First-principles data

- Na$_{3}$AuCl$_{4}$ (space group I4/mmm): PET-OMat-S (machine-learned potential) unit cell volume (16 atoms) 363.2 Å³
- La3InC (space group Pm-3m): r2SCAN volume of the unit cell (Z = 1) 145.6 Å³
- tantalum phosphide (space group I4$_{1}$md): PBE volume of the conventional unit cell (8 atoms) 127.2 Å³, volume per atom 15.89 Å³
- Ca2Rh3Co (space group R-3m): r²SCAN+rVV10 volume of the conventional unit cell (hexagonal axes, 18 atoms) 305.5 Å³, volume per atom 16.97 Å³
- NiMnTi2N4 (space group Cmmm, orthorhombic): r2SCAN unit cell volume (Z = 2) 148.3 Å³, volume per atom 9.270 Å³
- ScRu$_{2}$As$_{2}$ (space group Fmmm): SevenNet-0 (machine-learned potential) conventional cell volume (20 atoms) 338.6 Å³
- Hg$_{2}$ZnO$_{3}$ (space group P6$_{3}$/mmc): r²SCAN+rVV10 volume of the conventional unit cell (Z = 2) 149.2 Å³, volume per atom 12.43 Å³
- CsCl-type LuHg (space group Pm$\bar{3}$m): PBE unit cell volume (2 atoms) 48.85 Å³
- Cu2InCoSe4 (space group I-42m): r²SCAN+rVV10 volume of the conventional unit cell 353.5 Å³, number of formula units Z 2
- BaSrCaFeO$_{5}$ (space group Imm2): r2SCAN volume of the conventional unit cell 254.1 Å³, number of formula units Z 2
- Sr$_{4}$Ni$_{3}$O$_{9}$ (space group P$\bar{6}$): r2SCAN volume of the unit cell 208.6 Å³, number of formula units Z 1
- CdHgZnSe3 (space group Cc): MACE-MPA-0 (machine-learned potential) cell volume (24 atoms) 674.6 Å³
- TiCu$_{3}$ (space group Pm$\bar{3}$m): LDA (remark: doubtful) unit-cell volume 49.45 Å³, number of formula units Z 1, volume per atom 12.36 Å³
- Ra$_{2}$AgScO$_{4}$ (space group P4/mmm): r2SCAN unit cell volume 147.9 Å³, number of atoms in the cell 8
- Li$_{8}$SnSiO$_{8}$ (space group Amm2): MACE-MPA-0 (machine-learned potential) volume of the conventional unit cell (36 atoms) 370.5 Å³
- HgBC4N4 (space group R-3): r2SCAN volume of the unit cell (hexagonal axes) 1980 Å³, number of atoms in the cell 60
- delta-molybdenum mononitride (space group P6$_{3}$mc): PBE cell volume V (Z = 8) 162.3 Å³
- wurtzite beryllium sulfide: PBEsol unit cell volume 56.79 Å³, number of atoms in the cell 4
- C$_{6}$F$_{8}$ (space group P2$_{1}$/c): r²SCAN+D4 unit cell volume (Z = 4) 691.0 Å³
- Zr$_{2}$Nb$_{2}$AlGa (space group Imma): PBEsol volume of the conventional unit cell 897.1 Å³, number of formula units Z 8, volume per atom 18.69 Å³
- ZrCoH3 (space group Cmcm): SevenNet-l3i5 (machine-learned potential) unit cell volume (Z = 4) 159.8 Å³
- Cd2AsI (space group R3m): r²SCAN+D3(BJ) volume of the conventional unit cell (hexagonal axes) 394.8 Å³, number of atoms in the cell 12, volume per atom 32.90 Å³
- Ge$_{5}$Sb$_{3}$ (space group Pm$\bar{3}$m): HSEsol cell volume (Z = 1) 178.4 Å³
- Cs$_{2}$ZnO$_{2}$ (space group I4/mmm): PBEsol cell volume 261.2 Å³, number of atoms in the cell 10
- In$_{4}$SnC$_{2}$Te (space group P$\bar{6}$m2): WC unit cell volume (8 atoms) 162.0 Å³, volume per atom 20.25 Å³
- LiAg$_{3}$H$_{4}$F$_{8}$ (space group R$\bar{3}$m): LDA volume of the unit cell (hexagonal axes, 48 atoms) 558.5 Å³
- silver aluminum selenide (space group Cm): PET-OMat-S (machine-learned potential) cell volume 207.7 Å³, number of formula units Z 2
- Ba$_{2}$SrTi$_{3}$O$_{9}$ (space group Amm2): MACE-MPA-0 (machine-learned potential) cell volume V 392.4 Å³, number of formula units Z 2, volume per atom 13.08 Å³
- Ca$_{3}$GeF$_{2}$ (space group Cmcm): MS1 cell volume 531.2 Å³, number of formula units Z 4
- MgHgSiS$_{4}$ (space group I$\bar{4}$): r²SCAN+rVV10 conventional cell volume (14 atoms) 311.2 Å³
- HfZn$_{3}$ (space group Pm$\bar{3}$m): MACE-MPA-0 (machine-learned potential) unit cell volume (4 atoms) 65.92 Å³
- magnesium chloride (space group Ibam): PBE+D3(BJ) volume of the unit cell (Z = 4) 306.0 Å³